DFT results

At the r2SCAN+rVV10 level, the TaIrTe4(001)/LaRh(010) interface shows a work per unit area to separate the interface into two free surfaces of 1.13 J m⁻², a smallest cross-interface atomic separation of 2.67 Å and a contact potential difference V_CPD of 1.77 eV.

According to r2SCAN+rVV10, P2/c ScNbO4(010) on Fd-3m C(100) has a work per unit area to separate the interface into two free surfaces of 2.35 J m⁻², a smallest cross-interface atomic separation of 1.43 Å and a dipole-induced potential shift at the interface of -1.87 eV.

According to r2SCAN+rVV10, the InSb(110)/AgAuF4(110) interface has a work per unit area to separate the interface into two free surfaces of 1.19 J m⁻², a smallest cross-interface atomic separation of 2.04 Å and a dipole-induced potential shift at the interface of -0.94 eV.

According to r2SCAN+rVV10, the B(11-20)/In2O3(110) interface has a work per unit area to separate the interface into two free surfaces of 3.04 J m⁻², a smallest cross-interface atomic separation of 1.40 Å and a dipole-induced potential shift at the interface of -0.10 eV.

According to r2SCAN+rVV10, the TaO2(110)/Pb2O3(10-2) interface (remark: this method failed a lab check: work of separation) has a work per unit area to separate the interface into two free surfaces of 1.89 J m⁻².

At the r2SCAN+rVV10 level, the CoSi(110)/Sr3SnO(110) interface shows a work per unit area to separate the interface into two free surfaces of 1.49 J m⁻², a smallest cross-interface atomic separation of 2.79 Å and a contact potential difference V_CPD of 3.27 eV.

According to r2SCAN+rVV10, the Si(110)/GdAlO3(001) interface has a work per unit area to separate the interface into two free surfaces of 2.10 J m⁻², a smallest cross-interface atomic separation of 1.77 Å and a dipole-induced potential shift at the interface of 2.22 eV.

According to r2SCAN+rVV10, the WB(112)/Ag(001) interface has a reversible work per unit area to separate the interface into two free surfaces of 2.26 J m⁻², an adhesion energy Wad (capped at twice the metal's surface energy) of 2.26 J m⁻², a contact angle of 42 ° and an equilibrium interfacial distance d0 of 2.04 Å.

At the r2SCAN+rVV10 level, I-42m Ag2BaGeS4(110) on R-3c Al2O3(0001) shows a work per unit area to separate the interface into two free surfaces of 0.90 J m⁻², a smallest cross-interface atomic separation of 2.26 Å and a dipole-induced potential shift at the interface of 1.06 eV.

At the r2SCAN+rVV10 level, the monoclinic HfZrO4(001) [ferroelectric hafnia (100)]/CaZnF4(001) interface shows a work per unit area to separate the interface into two free surfaces of 2.13 J m⁻², a smallest cross-interface atomic separation of 2.01 Å and a dipole-induced potential shift at the interface of 0.22 eV.

At the r2SCAN+rVV10 level, Cmce FeSi2(110) on Fm-3m PbSe(111) shows a work per unit area to separate the interface into two free surfaces of 0.62 J m⁻², a smallest cross-interface atomic separation of 2.33 Å and a dipole-induced potential shift at the interface of 1.10 eV.

At the r2SCAN+rVV10 level, the Sr(0001)/cubic ZnS(110) interface (remark: this method failed a lab check: work of separation) shows a work per unit area to separate the interface into two free surfaces of 1.59 J m⁻².

According to r2SCAN+rVV10, Ag(001) on C-ended W2C(110) (ζ-Fe2N structure) has a reversible work per unit area to separate the interface into two free surfaces of 1.97 J m⁻², an adhesion energy Wad (capped at twice the metal's surface energy) of 1.97 J m⁻², a contact angle of 59 ° and an equilibrium interfacial distance d0 of 2.00 Å.

At the r2SCAN+rVV10 level, F-43m GaAs(110) on Im-3 IrP3(110) shows a work per unit area to separate the interface into two free surfaces of 1.70 J m⁻², a smallest cross-interface atomic separation of 2.25 Å and a dipole-induced potential shift at the interface of 0.202 eV.

At the r2SCAN+rVV10 level, the Ta(110)/Lu2Si2O7(110) interface, lattice match 2 (remark: this method failed a lab check: work of separation) shows a work per unit area to separate the interface into two free surfaces of 1.51 J m⁻².

According to r2SCAN+rVV10, the LaCd(111)/TiSi2(001) (Fddd) interface has a work per unit area to separate the interface into two free surfaces of 2.23 J m⁻², a smallest cross-interface atomic separation of 2.69 Å and a contact potential difference V_CPD of -1.12 eV.

At the r2SCAN+rVV10 level, the LaOF(100)/Ba3As14(010) interface shows a work per unit area to separate the interface into two free surfaces of 0.57 J m⁻², a smallest cross-interface atomic separation of 2.45 Å and a dipole-induced potential shift at the interface of -1.91 eV.

At the r2SCAN+rVV10 level, I4/mmm SnF4(001) on P-4m2 InGaAs2(001) [zincblende (100)] shows a work per unit area to separate the interface into two free surfaces of 0.580 J m⁻², a smallest cross-interface atomic separation of 2.34 Å and a dipole-induced potential shift at the interface of 2.46 eV.

At the r2SCAN+rVV10 level, Pb(111) on LaScO3(001) (orthorhombic perovskite structure) (remark: this method failed a lab check: a work of adhesion's change between two substrates) shows a reversible work per unit area to separate the interface into two free surfaces of 0.58 J m⁻², an adhesion energy Wad (capped at twice the metal's surface energy) of 0.58 J m⁻² and a contact angle of 76 °.

At the r2SCAN+rVV10 level, the NiAl(110)/CaP(10-10) interface (remark: this method failed a lab check: work of separation) shows a work per unit area to separate the interface into two free surfaces of 1.71 J m⁻².

According to r2SCAN+rVV10, the PtO2(110)/RuAs2(101) interface has a work per unit area to separate the interface into two free surfaces of 2.64 J m⁻², a smallest cross-interface atomic separation of 1.87 Å and a dipole-induced potential shift at the interface of 2.15 eV.

At the r2SCAN+rVV10 level, the SrO(100)/InP(100) interface shows a work per unit area to separate the interface into two free surfaces of 0.826 J m⁻², a smallest cross-interface atomic separation of 2.17 Å and a dipole-induced potential shift at the interface of -2.26 eV.

At the r2SCAN+rVV10 level, the Ga7Te10(01-12)/PbS(110) interface shows a work per unit area to separate the interface into two free surfaces of 0.573 J m⁻², a smallest cross-interface atomic separation of 2.25 Å and a dipole-induced potential shift at the interface of 1.10 eV.

At the r2SCAN+rVV10 level, the polar orthorhombic hafnia-structured HfO2(100)/Nb(110) interface (remark: this method failed a lab check: a work of adhesion's change between two substrates) shows a reversible work per unit area to separate the interface into two free surfaces of 2.34 J m⁻², an adhesion energy Wad (capped at twice the metal's surface energy) of 2.34 J m⁻² and a contact angle of 93.3 °.

At the r2SCAN+rVV10 level, the AlGa3N4(010) [wurtzite (11-20)]/YTaO4(001) interface shows a work per unit area to separate the interface into two free surfaces of 2.71 J m⁻², a smallest cross-interface atomic separation of 1.77 Å and a dipole-induced potential shift at the interface of -0.60 eV.

At the r2SCAN+rVV10 level, the KMgF3(110)/LiZnN(110) interface shows a work per unit area to separate the interface into two free surfaces of 0.865 J m⁻², a smallest cross-interface atomic separation of 1.76 Å and a dipole-induced potential shift at the interface of 0.0938 eV.

At the r2SCAN+rVV10 level, the MoSe2(0001)/Ba2MgWO6(111) interface shows a work per unit area to separate the interface into two free surfaces of 0.459 J m⁻², a smallest cross-interface atomic separation of 3.03 Å and a dipole-induced potential shift at the interface of 0.320 eV.

According to r2SCAN+rVV10, the NiAl(110)/CaI2(0001) interface (remark: this method failed a lab check: work of separation) has a work per unit area to separate the interface into two free surfaces of 0.227 J m⁻².

According to r2SCAN+rVV10, Fm-3m ZrO2(110) on Pm-3m CsBr(110) has a work per unit area to separate the interface into two free surfaces of 0.547 J m⁻², a smallest cross-interface atomic separation of 3.03 Å and a dipole-induced potential shift at the interface of 0.817 eV.

According to r2SCAN+rVV10, the CoPt(101)/GeS(100) interface (remark: this method failed a lab check: work of separation) has a work per unit area to separate the interface into two free surfaces of 1.41 J m⁻².

At the r2SCAN+rVV10 level, the Ti8C5(0001)/AlN(0001)B interface, lattice match 3 (remark: this method failed a lab check: work of separation) shows a work per unit area to separate the interface into two free surfaces of 6.48 J m⁻².

According to r2SCAN+rVV10, the Sr-terminated SrHfO3(101)/Re(0001) interface (remark: this method failed a lab check: a work of adhesion's change between two substrates) has a reversible work per unit area to separate the interface into two free surfaces of 1.20 J m⁻², an adhesion energy Wad (capped at twice the metal's surface energy) of 1.20 J m⁻² and a contact angle of 129 °.